Calculated properties

formula & space group & system & functional & remark & result \\
\hline
SrSn$_2$Bi & P4/mmm & (110) surface & r2SCAN+rVV10 & - & surface energy σ 0.6 J/m^2 \\
Ba$_2$LaTaO$_6$ & C2/m & Ti replacing Ta & r2SCAN with HSE06 band edges & - & (−1/−2) charge transition level above the VBM 5.00 eV; (−1/−2) charge transition level below the CBM 0.10 eV \\
Sc$_{0.7}$Y$_{0.3}$O$_{1.5}$ on a 4H-SiC substrate & - & - & r2SCAN with hybrid band edges & a learned potential made the glass & valence band offset (VBO, hole barrier) 2.25 eV \\
LaNiRhAsP & P4/nmm & - & DFT-r2SCAN & - & B$_0$ 135 GPa \\
Y3CBi & Pm-3m & - & DFT-r2SCAN & - & enthalpy of formation -0.7 eV/atom \\
LiScVO$_4$ & Imma & - & DFT-HSE06 & - & maximum magnitude of the atomic-sphere moment μ(V) 0.78 μ_B \\
MgSe/In$_{0.125}$Al$_{0.875}$As$_{0.8125}$Sb$_{0.1875}$, (110) orientation, at the in-plane lattice constant of InP & - & - & HSE06 + spin-orbit coupling & this method failed a lab check: barrier for electrons & ΔE$_c$ (In$_{0.125}$Al$_{0.875}$As$_{0.8125}$Sb$_{0.1875}$ relative to MgSe) 0.028 eV \\
BaSiF$_6$ & Fm$\bar{3}$m & - & vdW-DF-cx & - & wavenumber of the lowest-lying optical phonon at the Brillouin zone centre (negative if imaginary) -61.10 cm^-1 \\
VCr$_2$InB$_4$ & Pmmm & - & DFT-r2SCAN & - & mean density of states in a window of roughly ±0.2 eV centred on E$_F$ 0.487 states/eV per atom; G$_{Hill}$ 116.3 GPa; Young's modulus (Voigt–Reuss–Hill average) 295.9 GPa; Poisson's ratio (Hill) 0.272; speed of sound (longitudinal, polycrystalline) 7.404 km/s; transverse sound velocity v$_t$ of the polycrystalline aggregate 4.143 km/s \\
CaLaPt$_2$ & Amm2 & - & DFT-r2SCAN & - & total e–ph coupling constant 0.28; Σλ_ν/λ for the three lowest phonon branches (ν = 1–3) 32 %; critical temperature for superconductivity 0.00 K; anisotropic T$_c$ 0.00 K; Sommerfeld constant γ including the electron-phonon factor (1 + λ) 5.9 mJ/(K² mol of formula units); DOS at E$_F$ summed over both spin channels 0.49 per eV per atom \\
TlGa$_4$AlP$_6$ & P3m1 & - & DFT-r2SCAN & - & enthalpy of formation -0.4 eV/atom \\
Hf4N & Cmce & - & GAM & - & mean density of states in a window of roughly ±0.2 eV centred on E$_F$ 0.518 states/eV per atom \\
Ti$_5$C$_4$N & R$\bar{3}$m & H interstitial & DFT-r2SCAN & - & binding energy for single-H insertion -1.15 eV; relaxation volume of one H interstitial 2.5 Å³; net cell magnetic moment change ΔM for one added H atom 0.00 μ_B \\
CaPtF$_6$ & R$\bar{3}$ & p-type transport & r2SCAN + spin-orbit coupling & The holes are so heavy that they may hop rather than move in bands, which the calculation assumes & peak τ-scaled power factor σS²/τ at room temperature 5.1 ×10¹⁰ W/(m K² s); peak τ-scaled power factor σS²/τ at 600 K 3.5 ×10¹⁰ W/(m K² s); peak τ-scaled power factor σS²/τ at 900 K 2.6 ×10¹⁰ W/(m K² s) \\
Fe$_{17}$O$_{18}$ & P$\bar{1}$ & - & r2SCAN+U & - & n-type DOS effective mass 21 m0; N$_c$ at room temperature 2.5e+21 per cm³; spacing of the two lowest conduction bands in the spin channel of the CBM 0.00 eV; valence-band density-of-states effective mass 26 m0; effective density of states in the valence band at room temperature 3.3e+21 per cm³; splitting between the top valence band and the next same-spin band 0.00 eV \\
cubic antiperovskite Ca$_3$SnO & - & +2.25% (110) biaxial strain & DFT-PBEsol & - & total energy per atom referenced to zero strain 8.810 meV/atom; average in-plane stress (tensile positive) 2.937 GPa \\
MgCdSi$_2$P$_4$ & I$\bar{4}$ & Co replacing Mg & r2SCAN with HSE06 band edges & - & luminescence band width at room temperature for capture of a hole by the defect with charge -1 0.25 eV \\
LaAgW$_2$O$_8$ & P$\bar{1}$ & - & DFT-HSE06 & - & computed bandgap 3.1 eV \\
cubic HoHg(110) on tetragonal PtS(101) & - & - & r2SCAN+rVV10 & this method failed a lab check: work of separation & work of separation per unit area 2.72 J/m^2 \\
ScSb3Te6 & R-3m & - & r2SCAN+rVV10 & - & m$_e$* (∥ ab) 0.40 m0; electron effective mass along [001] 5.8 m0 \\
Al(111) deposited on AlF$_3$(11$\bar{2}$0) & - & - & r2SCAN+rVV10 & this method failed a lab check: a work of adhesion's change between two substrates & interface separation energy 0.20 J/m^2; W$_{adh}$ (upper limit 2 × metal surface energy) 0.20 J/m^2; Young's contact angle 144 ° \\
Fe4Ge & I4/m & spins parallel & DFT-HSE06 & - & computed bandgap 0.0 eV \\
KNpPuCl6 & P-31c & - & r2SCAN+rVV10 & - & magnetic polarization J 0.40 T \\
SnAt$_2$ & - & freestanding sheet, parallel bilayer, At-on-At stacking & DFT-r2SCAN & - & valence band maximum below the vacuum level 5.4 eV \\